DFT results

At the r²SCAN+rVV10 with HSE06 band edges level, Al on Zr's site in Hf3ZrS8 (space group R-3m) shows a number of singly occupied orbitals in the +1 charge state of 0.00, a number of singly occupied orbitals in the 0 charge state of 1 and a number of singly occupied orbitals in the -1 charge state of 0.00.

At the r²SCAN with HSE06 band edges level, silicon-site aluminum in alpha-quartz SiO$_2$ (remark: further charges may be stable) shows a number of singly occupied orbitals in the 0 charge state of 1 and a number of singly occupied orbitals in the -1 charge state of 0.00.

At the r²SCAN with HSE06 band edges level, Cr on Mg's site in MgAgSb (space group I-4c2) (remark: further charges may be stable) shows a number of singly occupied orbitals in the 0 charge state of 4.

At the r²SCAN with HSE06 band edges level, interstitial O in Ag2W2O7 (space group P-1) shows a number of singly occupied orbitals in the +1 charge state of 1, a number of singly occupied orbitals in the 0 charge state of 2, a number of singly occupied orbitals in the -1 charge state of 1 and a number of singly occupied orbitals in the -2 charge state of 0.00.

At the r²SCAN+rVV10 with HSE06 band edges level, Sb on Sn's site in BaZnSnS4 (space group Fdd2) (site 16b at 0.11 0.38 0.75) shows a number of singly occupied orbitals in the +1 charge state of 0.00, a number of singly occupied orbitals in the 0 charge state of 1 and a number of singly occupied orbitals in the -1 charge state of 0.00.

According to r²SCAN with HSE06 band edges, N vacancy in Y2ScN3 (space group Immm) (site 4j at 0.5 0 0.16) (remark: further charges may be stable; By its imaginary polar vibration the perfect crystal would distort at 0 K, and these numbers are for the undistorted form; Its formation energy is below zero at every Fermi level, so either the crystal takes up this defect in bulk, or a competing phase that would limit it isn't listed) has a number of singly occupied orbitals in the +3 charge state of 0.00 and a number of singly occupied orbitals in the +2 charge state of 1.

At the r²SCAN with HSE06 band edges level, Si on Zn's site in Cu2ZnSiSe4 (space group Pmn21) (remark: further charges may be stable) shows a number of singly occupied orbitals in the +2 charge state of 0.00, a number of singly occupied orbitals in the +1 charge state of 1 and a number of singly occupied orbitals in the 0 charge state of 0.00.

At the r²SCAN with HSE06 band edges level, barium-site lanthanum in BaAl$_2$O$_7$B$_2$ (space group R32) (remark: further charges may be stable) shows a number of singly occupied orbitals in the +1 charge state of 0.00 and a number of singly occupied orbitals in the 0 charge state of 1.

At the r²SCAN with HSE06 band edges level, Cl on O's site in ZnTaO3F (space group P-1) (site 2i at 0.21 0.38 0.9) shows a number of singly occupied orbitals in the +1 charge state of 0.00 and a number of singly occupied orbitals in the 0 charge state of 1.

According to r²SCAN+rVV10 with HSE06 band edges, sulfur-site fluorine in Mo$_2$SeS$_3$ (space group P3m1) (crystallographic site 1a located at 0, 0, 0.37) (remark: further charges may be stable) has a number of singly occupied orbitals in the +1 charge state of 0.00 and a number of singly occupied orbitals in the 0 charge state of 1.

According to r²SCAN with HSE06 band edges, potassium-site barium in orthorhombic CaKF$_3$ (space group Pnma) (remark: further charges may be stable) has a number of singly occupied orbitals in the +1 charge state of 0.00 and a number of singly occupied orbitals in the 0 charge state of 1.

At the r²SCAN+rVV10 with HSE06 band edges level, antimony-site carbon in GaNa$_3$K$_6$Sb$_4$ (space group P6$_3$/mmc) (Wyckoff site 6h, x = 0.48, y = 0.96, z = 0.25) shows a number of singly occupied orbitals in the +2 charge state of 1, a number of singly occupied orbitals in the 0 charge state of 1 and a number of singly occupied orbitals in the -1 charge state of 0.00.

According to r²SCAN with HSE06 band edges, Al on Si's site in olivine-type Mg2SiS4 (space group Pnma) (remark: further charges may be stable) has a number of singly occupied orbitals in the 0 charge state of 1 and a number of singly occupied orbitals in the -1 charge state of 0.00.

At the r²SCAN with HSE06 band edges level, Si on As's site in Ca5Ga2As6 (space group Pbam) (site 4h at 0.02 0.41 0.5) (remark: further charges may be stable) shows a number of singly occupied orbitals in the 0 charge state of 1 and a number of singly occupied orbitals in the -1 charge state of 0.00.

According to r²SCAN with HSE06 band edges, lanthanum-site zirconium in low-temperature WLa$_2$O$_6$ (crystallographic site 4a located at 0.07, 0.08, 0.92) (remark: further charges may be stable) has a number of singly occupied orbitals in the +2 charge state of 1, a number of singly occupied orbitals in the +1 charge state of 0.00 and a number of singly occupied orbitals in the 0 charge state of 1.

At the r²SCAN with HSE06 band edges level, an antimony antisite on the oxygen site in Sr$_3$SbBO$_3$ (space group P6$_3$/mmc) shows a number of singly occupied orbitals in the +3 charge state of 0.00, a number of singly occupied orbitals in the +2 charge state of 1, a number of singly occupied orbitals in the +1 charge state of 0.00, a number of singly occupied orbitals in the 0 charge state of 1 and a number of singly occupied orbitals in the -1 charge state of 0.00.

At the r²SCAN with HSE06 band edges level, tungsten-site niobium in W$_3$ZrFr$_2$O$_{12}$ (space group C2) (site 2b, x/a = 0, y/b = 0.48, z/c = 0.5) shows a number of singly occupied orbitals in the +3 charge state of 0.00, a number of singly occupied orbitals in the +2 charge state of 1, a number of singly occupied orbitals in the +1 charge state of 0.00 and a number of singly occupied orbitals in the -1 charge state of 0.00.

According to r²SCAN with HSE06 band edges, a sulfur vacancy in ZrP$_2$S$_6$ (space group P4$_2$/m) (4j site at (0.18, 0.84, 0)) (remark: From another starting structure this defect rearranged the whole cell, so a lower form exists, its energies are upper limits, and its levels may be wrong) has a number of singly occupied orbitals in the +1 charge state of 1 and a number of singly occupied orbitals in the 0 charge state of 0.00.

According to r²SCAN with HSE06 band edges, a selenium vacancy in Mg$_5$SeS$_4$ (space group I4/mmm) (remark: further charges may be stable) has a number of singly occupied orbitals in the +2 charge state of 0.00, a number of singly occupied orbitals in the +1 charge state of 1 and a number of singly occupied orbitals in the 0 charge state of 0.00.

At the r²SCAN with HSE06 band edges level, titanium-site niobium in TiBa$_2$O$_4$ (space group P2$_1$/c) shows a number of singly occupied orbitals in the +1 charge state of 0.00, a number of singly occupied orbitals in the 0 charge state of 1, a number of singly occupied orbitals in the -1 charge state of 0.00 and a number of singly occupied orbitals in the -2 charge state of 1.

At the r²SCAN with HSE06 band edges level, a fluorine vacancy in TaLiF$_6$ (space group R$\bar{3}$) shows a number of singly occupied orbitals in the +1 charge state of 0.00 and a number of singly occupied orbitals in the 0 charge state of 1.

At the r²SCAN with HSE06 band edges level, K vacancy in KScO2 (space group R-3m) (remark: further charges may be stable) shows a number of singly occupied orbitals in the 0 charge state of 1 and a number of singly occupied orbitals in the -1 charge state of 0.00.

According to r²SCAN with HSE06 band edges, vanadium-site molybdenum in VGaO$_4$ (space group C2/m) (remark: further charges may be stable) has a number of singly occupied orbitals in the +1 charge state of 0.00 and a number of singly occupied orbitals in the 0 charge state of 1.

At the r²SCAN with HSE06 band edges level, zirconium-site niobium in Ti$_2$ZrPb$_3$O$_9$ (space group Cm) shows a number of singly occupied orbitals in the +1 charge state of 0.00 and a number of singly occupied orbitals in the 0 charge state of 1.

According to r²SCAN+rVV10 with HSE06 band edges, Ba vacancy in BaCa5Te6 (space group C2/m) has a number of singly occupied orbitals in the -1 charge state of 1 and a number of singly occupied orbitals in the -2 charge state of 0.00.

At the r²SCAN with HSE06 band edges level, barium-site yttrium in Au$_2$BaO$_4$ (space group I4$_1$/a) (remark: further charges may be stable) shows a number of singly occupied orbitals in the +1 charge state of 0.00 and a number of singly occupied orbitals in the 0 charge state of 1.

According to r²SCAN with HSE06 band edges, a sulfur vacancy in ZnCu$_2$SiTe$_2$S$_2$ (space group C2) has a number of singly occupied orbitals in the 0 charge state of 0.00, a number of singly occupied orbitals in the -1 charge state of 1 and a number of singly occupied orbitals in the -2 charge state of 0.00.

At the r²SCAN with HSE06 band edges level, zirconium-site cobalt in ferroelectric orthorhombic ZrO$_2$ shows a number of singly occupied orbitals in the +2 charge state of 1, a number of singly occupied orbitals in the +1 charge state of 2, a number of singly occupied orbitals in the 0 charge state of 1, a number of singly occupied orbitals in the -1 charge state of 4 and a number of singly occupied orbitals in the -2 charge state of 3.

At the r²SCAN+rVV10 with HSE06 band edges level, interstitial phosphorus in In$_2$Ba$_3$P$_4$ (space group C2/c) shows a number of singly occupied orbitals in the +1 charge state of 0.00, a number of singly occupied orbitals in the 0 charge state of 1 and a number of singly occupied orbitals in the -1 charge state of 0.00.

According to r²SCAN+rVV10 with HSE06 band edges, a sulfur antisite on the bismuth site in InBiS$_3$ (space group P2$_1$/m) has a number of singly occupied orbitals in the +1 charge state of 0.00, a number of singly occupied orbitals in the 0 charge state of 1 and a number of singly occupied orbitals in the -1 charge state of 0.00.

According to r²SCAN+rVV10 with HSE06 band edges, magnesium-site nickel in Al$_2$Mg$_2$S$_5$ (space group P$\bar{3}$m1) has a number of singly occupied orbitals in the +2 charge state of 0.00, a number of singly occupied orbitals in the +1 charge state of 1, a number of singly occupied orbitals in the 0 charge state of 2 and a number of singly occupied orbitals in the -1 charge state of 1.

At the r²SCAN with HSE06 band edges level, Cd vacancy in Ag4CdSi2S7 (space group Cc) (remark: further charges may be stable) shows a number of singly occupied orbitals in the -1 charge state of 1 and a number of singly occupied orbitals in the -2 charge state of 0.00.